crystal & symmetry & case & method & result \\
\hline
SnHf$_{2}$STe$_{4}$Se & P1 & - & mTASK & density of states within about 0.4 eV of the Fermi level 0.317 states/eV per atom \\
Al$_{2}$Au$_{2}$Ba & P4/nmm & - & WC & density of states within about 0.4 eV of the Fermi level 0.570 states/eV per atom \\
CuAl2-type Cr$_{2}$B & - & O atom occupying a B lattice site, 25% O substitution & PBEsol & density of states within about 0.4 eV of the Fermi level 0.940 states/eV per atom \\
Zn$_{2}$IrMgO$_{6}$ & R3 & - & r2SCAN+rVV10+SOC & density of states within about 0.4 eV of the Fermi level 0.440 states/eV per atom \\
Sn$_{2}$RhHf$_{6}$ & P-62m & Nb atom occupying a Hf lattice site (13-fold site), 1-in-18 replacement & r2SCAN+rVV10 & density of states within about 0.4 eV of the Fermi level 0.701 states/eV per atom \\
Ta3Nb4Fe & P4/mmm & - & mTASK & density of states within about 0.4 eV of the Fermi level 0.994 states/eV per atom; spin polarisation near the Fermi level 0.82 %; largest spin moment on one atom 2.485 μB \\
InCu$_{2}$ & Fd-3m & neutral interstitial B, cell size N$_{atoms}$ = 24 & r2SCAN & density of states within about 0.4 eV of the Fermi level 0.208 states/eV per atom \\
Bi$_{5}$GaBa$_{2}$ & I4mm & - & HSE12s & density of states within about 0.4 eV of the Fermi level 0.456 states/eV per atom \\
Nb$_{2}$TaC$_{3}$ & P4/nmm & - & HSE06 & density of states within about 0.4 eV of the Fermi level 0.270 states/eV per atom \\
TiZr$_{5}$O$_{6}$ & P-6 & - & AM05 & density of states within about 0.4 eV of the Fermi level 0.156 states/eV per atom; energy of mixing from TiO and ZrO in the P-62m structure 19.76 meV/atom \\
Heusler SnRu$_{2}$Zr & - & Al atom occupying a Sn lattice site, 1-in-8 replacement & OFR2 & density of states within about 0.4 eV of the Fermi level 0.308 states/eV per atom \\
Nb2Sn3Ge & Fdd2 & +1.2% uniaxial strain along [001] & r2SCAN & density of states within about 0.4 eV of the Fermi level 0.491 states/eV per atom; energy relative to the unstrained cell 1.388 meV/atom; uniaxial stress, positive in tension 1.416 GPa \\